First-principles data

## WCaON<sub>2</sub> in P1, n-type conduction
r²SCAN+SOC results
remark: The undoped crystal's own electrons and holes change the coefficient by 10 μV/K or more up to 10¹⁸ per cm³ at 900 K, and the second set's often at heavier doping and lower temperature too. Those values hang on the gap, and on giving electrons and holes the same relaxation time. r2SCAN usually makes a gap too narrow. HSE06 gives these bands a gap of 1.62 eV
thermopower at 600 K for a doping level of 1e+18 cm⁻³: -637 uV/K
thermopower at 600 K for a doping level of 1e+19 cm⁻³: -440 uV/K
thermopower at 600 K for a doping level of 1e+20 cm⁻³: -249 uV/K
thermopower at 600 K for a doping level of 1e+21 cm⁻³: -80 uV/K

## ordered Hf<sub>0.5</sub>Ti<sub>0.5</sub>O<sub>2</sub> in I-4m2, hole transport
r²SCAN+SOC results
thermopower at 600 K for a doping level of 1e+18 cm⁻³: 773 uV/K
thermopower at 600 K for a doping level of 1e+19 cm⁻³: 575 uV/K
thermopower at 600 K for a doping level of 1e+20 cm⁻³: 378 uV/K
thermopower at 600 K for a doping level of 1e+21 cm⁻³: 193 uV/K

## LiNbO2 in R3m, electrons
HSE06+SOC results
thermopower at 600 K for a doping level of 1e+18 cm⁻³: -814 uV/K
thermopower at 600 K for a doping level of 1e+19 cm⁻³: -616 uV/K
thermopower at 600 K for a doping level of 1e+20 cm⁻³: -418 uV/K
thermopower at 600 K for a doping level of 1e+21 cm⁻³: -224 uV/K

## SrPdF<sub>4</sub> (strontium palladium fluoride) in I4/mcm, hole transport
HSE06+SOC results
remark: The holes are so heavy that they may hop rather than move in bands, which the calculation assumes
thermopower at 600 K for a doping level of 1e+18 cm⁻³: 840 uV/K
thermopower at 600 K for a doping level of 1e+19 cm⁻³: 641 uV/K
thermopower at 600 K for a doping level of 1e+20 cm⁻³: 443 uV/K
thermopower at 600 K for a doping level of 1e+21 cm⁻³: 242 uV/K

## ZnSeO3 in Pnma, holes
r²SCAN+SOC results
thermopower at 600 K for a doping level of 1e+18 cm⁻³: 786 uV/K
thermopower at 600 K for a doping level of 1e+19 cm⁻³: 588 uV/K
thermopower at 600 K for a doping level of 1e+20 cm⁻³: 391 uV/K
thermopower at 600 K for a doping level of 1e+21 cm⁻³: 206 uV/K

## Cd<sub>4</sub>SiS<sub>6</sub> in Cc, n-type conduction
r²SCAN+SOC results
thermopower at 600 K for a doping level of 1e+18 cm⁻³: -394 uV/K
thermopower at 600 K for a doping level of 1e+19 cm⁻³: -205 uV/K
thermopower at 600 K for a doping level of 1e+20 cm⁻³: -70 uV/K

## PtSnSe<sub>4</sub> (platinum tin selenide) in C2/m, hole transport
HSE06+SOC results
thermopower at 600 K for a doping level of 1e+18 cm⁻³: 489 uV/K
thermopower at 600 K for a doping level of 1e+19 cm⁻³: 295 uV/K
thermopower at 600 K for a doping level of 1e+20 cm⁻³: 131 uV/K
thermopower at 600 K for a doping level of 1e+21 cm⁻³: 51 uV/K

## Na<sub>2</sub>ZnS<sub>2</sub> (sodium zinc sulfide) in Ibam, hole transport
r²SCAN+SOC results
thermopower at 600 K for a doping level of 1e+18 cm⁻³: 736 uV/K
thermopower at 600 K for a doping level of 1e+19 cm⁻³: 538 uV/K
thermopower at 600 K for a doping level of 1e+20 cm⁻³: 342 uV/K
thermopower at 600 K for a doping level of 1e+21 cm⁻³: 163 uV/K

## Cs2GeSe4 in C2/m, holes
HSE06+SOC results
thermopower at 600 K for a doping level of 1e+18 cm⁻³: 627 uV/K
thermopower at 600 K for a doping level of 1e+19 cm⁻³: 429 uV/K
thermopower at 600 K for a doping level of 1e+20 cm⁻³: 233 uV/K
thermopower at 600 K for a doping level of 1e+21 cm⁻³: 50 uV/K

## Zr<sub>2</sub>Ni<sub>2</sub>InSb (zirconium nickel indium antimonide) in I-42d, hole transport
HSE06+SOC results
thermopower at 600 K for a doping level of 1e+18 cm⁻³: 130 uV/K
thermopower at 600 K for a doping level of 1e+19 cm⁻³: 513 uV/K
thermopower at 600 K for a doping level of 1e+20 cm⁻³: 334 uV/K
thermopower at 600 K for a doping level of 1e+21 cm⁻³: 146 uV/K

## rubidium difluorophosphate in Pnma, n-type conduction
r²SCAN+SOC results
thermopower at 600 K for a doping level of 1e+18 cm⁻³: -504 uV/K
thermopower at 600 K for a doping level of 1e+19 cm⁻³: -308 uV/K
thermopower at 600 K for a doping level of 1e+20 cm⁻³: -131 uV/K

## TlBr<sub>2</sub> (thallium bromide) in Pnna, hole transport
r²SCAN+SOC results
thermopower at 600 K for a doping level of 1e+18 cm⁻³: 724 uV/K
thermopower at 600 K for a doping level of 1e+19 cm⁻³: 526 uV/K
thermopower at 600 K for a doping level of 1e+20 cm⁻³: 328 uV/K
thermopower at 600 K for a doping level of 1e+21 cm⁻³: 129 uV/K

## InVO<sub>8</sub>Se<sub>2</sub> in Pm, n-type conduction
r²SCAN+SOC results
thermopower at 600 K for a doping level of 1e+18 cm⁻³: -756 uV/K
thermopower at 600 K for a doping level of 1e+19 cm⁻³: -558 uV/K
thermopower at 600 K for a doping level of 1e+20 cm⁻³: -358 uV/K
thermopower at 600 K for a doping level of 1e+21 cm⁻³: -151 uV/K

## Zr-Ir-Bi compound ZrIrBi in F-43m, n-type conduction
r²SCAN+SOC results
remark: The undoped crystal's own electrons and holes change the coefficient by 10 μV/K or more up to 10¹⁸ per cm³ at 600 K and up to 10¹⁹ at 900 K, and the second set's often at heavier doping and lower temperature too. Those values hang on the gap, and on giving electrons and holes the same relaxation time. HSE06 gives these bands a gap of 0.77 eV
thermopower at 600 K for a doping level of 1e+18 cm⁻³: -284 uV/K
thermopower at 600 K for a doping level of 1e+19 cm⁻³: -137 uV/K
thermopower at 600 K for a doping level of 1e+20 cm⁻³: -58 uV/K

## ordered In<sub>0.5</sub>Al<sub>0.5</sub>O in R-3m, n-type conduction
r²SCAN+SOC results
remark: The undoped crystal's own electrons and holes change the coefficient by 10 μV/K or more up to 10¹⁸ per cm³ at 300 K, up to 10¹⁹ at 600 K and up to 10²⁰ at 900 K, and the second set's often at heavier doping and lower temperature too. Those values, of which some even have their sign reversed, hang on the gap, and on giving electrons and holes the same relaxation time. r2SCAN usually makes a gap too narrow. HSE06 gives these bands a gap of 0.38 eV
thermopower at 600 K for a doping level of 1e+18 cm⁻³: 139 uV/K
thermopower at 600 K for a doping level of 1e+19 cm⁻³: -86 uV/K
thermopower at 600 K for a doping level of 1e+20 cm⁻³: -234 uV/K
thermopower at 600 K for a doping level of 1e+21 cm⁻³: -85 uV/K

## AlNbO4 in C2/m, electrons
HSE06+SOC results
thermopower at 600 K for a doping level of 1e+18 cm⁻³: -700 uV/K
thermopower at 600 K for a doping level of 1e+19 cm⁻³: -502 uV/K
thermopower at 600 K for a doping level of 1e+20 cm⁻³: -308 uV/K
thermopower at 600 K for a doping level of 1e+21 cm⁻³: -134 uV/K